Calculated properties

Calculations on Auᵢ (q = 0) in Sr₂AuSb (space group P4/mmm) (relative to the pure elements, supercell of 32 atoms) with DFT-HSE06 (remark: doubtful: it includes the strain energy of another functional's geometry) yield a formation energy of 0.2 eV.
With DFT-r2SCAN, we obtain for Mg_Se (q = 0) (next to 1 Mg and 3 Sc) in MgYSc₄Se₈ (space group R3m) (relative to the pure elements, supercell of 28 atoms) a formation energy of 5.0 eV.
Calculations on Va_Ti (q = 0) in ordered Hf₀.₅Ti₀.₅O₂ (space group I4₁/a) (under titanium-rich conditions) with DFT-r2SCAN yield a formation energy of 13.7 eV.
With DFT-HSE06, we obtain for Va_Sc (q = 0) (3-fold site) in Sc₃GeN₂ (space group P6₃/mmc) (relative to the pure elements, supercell of 36 atoms) (remark: doubtful: it includes the strain energy of another functional's geometry) a formation energy of 3.8 eV.
With DFT-r2SCAN, we obtain for Va_Y (q = 0) in YCo₁₂B₆ (space group R3̄m) (under yttrium-rich conditions) a formation energy of 5.6 eV.
Calculations on Al_Ir (q = 0) in RuIrNi₂Al₄ (space group R3̄m) (relative to the pure elements, supercell of 32 atoms) with DFT-r2SCAN yield a formation energy of 2.4 eV.
Calculations on Fᵢ (q = 0) in CuGaSiO₄ (space group I2₁2₁2₁) (relative to the pure elements, supercell of 28 atoms) with SevenNet-0 (machine-learned potential) (remark: doubtful: it relaxed to a cell whose proportions differ from the given one's by over 8%) yield a formation energy of -2.3 eV.
Calculations on Va_Mo (q = 0) (15-fold site) in Mo₉NiSi₆ (space group C2) (relative to the pure elements, supercell of 32 atoms) with r2SCAN+rVV10 yield a formation energy of 2.2 eV.
With DFT-PBEsol, we obtain for Va_Sn (q = 0) (site 1 of 5) in Au₆AgSn₅ (space group Pm) (relative to the pure elements, supercell of 24 atoms) a formation energy of 1.3 eV.
With DFT-r2SCAN, we obtain for Va_Ba (q = 0) in Ba₂Au₄Ga₃Sn (space group P4̄m2) (relative to the pure elements, supercell of 30 atoms) a formation energy of 3.4 eV.
Calculations on Va_Cd (q = 0) in ordered Mg₀.₂₅Cd₀.₇₅Te (space group P4̄3m) (under cadmium-rich conditions) with r2SCAN+rVV10 yield a formation energy of 3.1 eV.
With DFT-r2SCAN, we obtain for Va_Te (q = 0) in A15 Nb₃Te (under tellurium-rich conditions) (remark: ends as Nb on Te's site beside a vacancy of Nb) a formation energy of 2.7 eV.
With DFT-r2SCAN, we obtain for Va_S (q = 0) in BaCrS₂ (space group P4/nmm) (2a site (0.75, 0.25, 0), S-rich conditions) a formation energy of 3.8 eV.
With DFT-r2SCAN, we obtain for Va_Ba (q = 0) in Ba₄BiInO₈ (space group Cmmm) (Wyckoff position 4j (0, 0.15, 0.5), Ba-rich limit) a formation energy of 8.2 eV.
With rVV10, we obtain for Va_Hf (q = 0) in HfSnTe₄ (space group Cmc2₁) (relative to the pure elements, supercell of 36 atoms) a formation energy of 3.3 eV.
Calculations on Va_P (q = 0) (9-fold site) in YRu₆P₄ (space group P6̄m2) (relative to the pure elements, supercell of 33 atoms) with DFT-HSE06 (remark: doubtful: it includes the strain energy of another functional's geometry) yield a formation energy of 6.7 eV.
With MACE-MPA-0 (machine-learned potential), we obtain for Va_C (q = 0) (site 2 of 3) in Ti₆Cr₂C₃N₅ (space group P1) (relative to the pure elements, supercell of 32 atoms) a formation energy of 1.2 eV.
Calculations on Va_Ca (q = 0) in johachidolite (CaAlB₃O₇) (relative to the pure elements, supercell of 48 atoms) with BEEF-vdW (remark: doubtful: it includes the strain energy of another functional's geometry) yield a formation energy of 10.3 eV.
With optB88-vdW, we obtain for Va_Hf (q = 0) in HfTe₂ (hafnium ditelluride) (space group P3̄m1) (-2.4% biaxial (0001) strain, 27-atom supercell, Hf-rich conditions) (remark: doubtful: it includes the strain energy of another functional's geometry) a formation energy of 4.1 eV.
With PET-OMat-S+D3(BJ) (machine-learned potential), we obtain for Znᵢ (q = 0) in 2H-zinc sulfide (36-atom host supercell, S-rich regime) a formation energy of 4.8 eV.
With MACE-MPA-0 (machine-learned potential), we obtain for Va_Ca (q = 0) in CaGeO₃ (calcium metagermanate) (space group R3̄) (relative to the pure elements, supercell of 40 atoms) a formation energy of 6.8 eV.